First-principles data

Q: What does HSE06+D3(BJ) give for C22H12Se4 (P-1, triclinic) (same cell size and shape as C22H12S4) (remark: doubtful: the cell isn't fully relaxed)?
A: The calculated band gap is 2.07 eV.

Task: estimate the HSE06 + SOC result for holes in Y2Si3O3N4 (P-421m).
Answer: Seebeck coefficient at 300 K (doping 1e+18 per cm³) 564 μV/K, Seebeck coefficient at 300 K (doping 1e+19 per cm³) 367 μV/K, Seebeck coefficient at 300 K (doping 1e+20 per cm³) 183 μV/K and Seebeck coefficient at 300 K (doping 1e+21 per cm³) 59 μV/K

Task: estimate the GGA-PBEsol result for a Pb_Sr center in infinite-layer SrCuO2 (P4/mmm, tetragonal) (1 out of 8).
Answer: lattice constant a 3.886 Å, lattice constant c 3.444 Å, mean distance from the doped site to its 8 nearest neighbours 2.637 Å and change in volume per atom 0.665 %

Task: estimate the r2SCAN+rVV10 result for wurtzite AlSb (P63mc).
Answer: nearest neighbours (Al–Sb) 2.66 Å

Q: What does r2SCAN+rVV10 give for P-6m2 ZrTe(10-10) on P63/mmc Ru(0001), fit 2?
A: The work of separation is 2.04 J/m², the shortest distance across is 2.53 Å and the contact potential is -0.459 eV.

Q: What does r²SCAN give for Cs2NaTlF6 (Fm-3m, cubic)?
A: The highest polar longitudinal frequency is 432 cm-1.

Q: What does r²SCAN give for Mg2Rh3In (P4/mmm, tetragonal)?
A: The bulk modulus is 141 GPa.

Q: What does HSE06 + SOC give for CuGaSnSe4 (I-4, tetragonal)?
A: The undoped Seebeck coefficient with scattering by density of states (900 K) is -719 μV/K.

Task: estimate the r2SCAN+rVV10 result for Cs2HgZn2SnTe6(11-2) surface (C2/c, monoclinic).
Answer: surface energy 0.30 J/m2

Q: What does HSE06 + SOC give for SnTe (Pnma, orthorhombic)?
A: The undoped conductivity over relaxation time (a, 600 K) is 0.35 ×10¹⁸ per Ω m s, the undoped conductivity over relaxation time (a, 900 K) is 2.0 ×10¹⁸ per Ω m s, the undoped conductivity over relaxation time (b, 300 K) is 0.0015 ×10¹⁸ per Ω m s, the undoped conductivity over relaxation time (b, 600 K) is 0.14 ×10¹⁸ per Ω m s and the undoped conductivity over relaxation time (b, 900 K) is 0.80 ×10¹⁸ per Ω m s.

Task: estimate the r²SCAN result for Sc2InN3 (Immm, orthorhombic) (-1.6% (010) biaxial strain).
Answer: calculated band gap 1.58 eV

Q: What does r2SCAN+rVV10 give for tetragonal Ag2HgI4?
A: The mean Bader charge (Ag) is 0.33 e, the mean Bader charge (Hg) is 0.44 e and the mean Bader charge (I) is -0.27 e.

Task: estimate the r²SCAN result for Ba2Ca2Mg (I4/mmm) (remark: metallic, and in good metals electrons carry most of the heat).
Answer: bulk over shear modulus 1.63, longitudinal sound speed 3.17 km/s, transverse sound speed 1.84 km/s, mean sound speed 2.04 km/s, Debye temperature 168 K and minimum lattice thermal conductivity 0.29 W/(m K)

Task: estimate the r2SCAN+rVV10 result for a Pt(111) contact to single-layer arsenene.
Answer: unrelaxed work of separation 1.87 J/m², spacing 2.24 Å, work function of the contact 5.90 eV and change of vacuum level on adding the sheet -1.21 eV

Q: What does r²SCAN give for Sn2Si (C2/c, monoclinic)?
A: The formation energy is 0.05 eV/atom.

Task: estimate the PET-MAD-S 1.6 (machine-learned potential) result for In3Al2P3Sb2 (Cm, monoclinic).
Answer: shear modulus (Hill average) 30.33 GPa, Young's modulus (Hill average) 77.62 GPa, Poisson's ratio (Hill average) 0.280, Vickers hardness (empirical estimate) 4.580 GPa, longitudinal speed of sound in a polycrystal 4.657 km/s and transverse speed of sound in a polycrystal 2.576 km/s

Q: What does r²SCAN give for Cu2ZnSi (R3m, rhombohedral)?
A: The resistivity times mean free path along worst axis is 14.0 ×10⁻¹⁶ Ω m².

Q: What does r²SCAN give for HfRhIrGa (I-4m2)?
A: The electrons per atom (filled shells, Hf 5d) is 2.9, the band centre from the Fermi level (filled shells, Hf 5d) is -3.53 eV, the electrons per atom (filled shells, Rh 4d) is 8.3, the band centre from the Fermi level (filled shells, Rh 4d) is -3.01 eV, the electrons per atom (filled shells, Ir 5d) is 8.0 and the band centre from the Fermi level (filled shells, Ir 5d) is -3.24 eV.

Task: estimate the r2SCAN + SOC result for ScZr2Co (P4mm, tetragonal).
Answer: spin magnetisation 0.12 T

Task: estimate the r²SCAN result for Fe2NiSi (I4/mmm, tetragonal).
Answer: field gradient Vzz (Si) -0.82 ×10²¹ V/m² and field gradient's asymmetry (Si) 0.00

Task: estimate the r²SCAN result for RaLa2FeS5 (I4/mcm, tetragonal).
Answer: largest spin moment within a sphere 3.25 μB

Q: What does r²SCAN give for Ba4Hf3O10 (I4/mmm, tetragonal) (external pressure of 8 GPa)?
A: The lowest optical phonon at the zone centre (negative if imaginary) is 52.16 cm⁻¹, the mean electronic relative permittivity is 4.253, the long-wavelength refractive index (mean over directions) is 2.062 and the birefringence (extraordinary less ordinary index) is 0.014.

Q: What does r2SCAN with HSE06 band edges give for a N_O center in bromellite (BeO) (defect formation energy minimized over growth conditions)?
A: The formation energy with Fermi level at valence band top (charge +3) is 0.26 eV, the formation energy with Fermi level at valence band top (charge +1) is 1.21 eV, the formation energy with Fermi level at valence band top (charge 0) is 2.64 eV and the formation energy with Fermi level at valence band top (charge -1) is 5.47 eV.

Task: estimate the HSE result for Sn on In's site in Bi3In5S12 (C2/m) (site 4i at 0.4 0 0.01).
Answer: transition level above valence band (+1/-1) 1.58 eV and transition level below conduction band (+1/-1) 0.50 eV

Task: estimate the r²SCAN result for Mn3CoP4 (Pm, monoclinic).
Answer: mean Bader basin volume (Mn) 9.4 Å³, mean Bader basin volume (Co) 9.8 Å³ and mean Bader basin volume (P) 14.7 Å³

Q: What does PBEsol+DMFT at 600 K with J = 1 eV and a fixed double counting, paramagnetic give for V3Mn (R-3m, rhombohedral) (j: 1.0, double counting: fixed, bands: pbesol, kelvin: 600)?
A: The paramagnet's gap by DMFT is 0.0 eV, the mass enhancement by DMFT is 1.71, the electronic heat capacity coefficient γ by DMFT, per formula unit is 15.5 mJ/(mol K²), the paramagnet's largest lasting local moment along one axis by DMFT is 0.76 μB and the largest instantaneous local moment along one axis by DMFT is 2.35 μB.

Q: What does r²SCAN give for YIrO4 (Pc)?
A: The net magnetic moment is 0.00 μB/atom.

Q: What does r2SCAN+rVV10 give for C12H9BrCl3NO (P-1, triclinic)?
A: The energy above hull is 266 meV/atom, the cohesive energy is 4.83 eV/atom and the density is 1.83 g/cm³.

Task: estimate the r²SCAN result for Hf2Ti6N8Te (I4/mmm, tetragonal).
Answer: formation energy -1.81 eV/atom

Q: What does r2SCAN+rVV10 give for hexagonal Pd2Si(10-10) grown on trigonal SrZn2As2(0001) (remark: this method failed a lab check: work of separation)?
A: The work of separation is 1.56 J/m².

Q: What does rVV10 give for double perovskite Cs2TlAgBr6?
A: The formation energy is -1.05 eV/atom.

Task: estimate the LDA result for a freestanding sheet of GaCl (C2/m, monoclinic) (1 ML).
Answer: surface ionization energy 4.89 eV